Pr2Y3Pt2Bi in I-42m, no. 121 | PBEsol | bulk elastic modulus 63 GPa
MgGaScSe2Te2 in C2, no. 5 | PET-MAD-S 1.6 (machine-learned potential) | bulk elastic modulus 28 GPa
LuNi2B2C in I4/mmm, no. 139 | r2SCAN | bulk elastic modulus 204 GPa
Zr2Mn3Ni in P6_3/mmc, no. 194 | r2SCAN | bulk elastic modulus 108 GPa
Ba4Sn2SO7 in C2/m, no. 12 | PET-MAD-S 1.6 (machine-learned potential) | bulk elastic modulus 88 GPa
CsMgCl3 in P6_3/mmc, no. 194 | r²SCAN+rVV10 | bulk elastic modulus 20 GPa
VNi2Si3 in I-42d, no. 122 | SevenNet-l3i5 (machine-learned potential) | bulk elastic modulus 188 GPa
Sr2(SeO4)F2 in C2/c, no. 15 | r2SCAN | bulk elastic modulus 69 GPa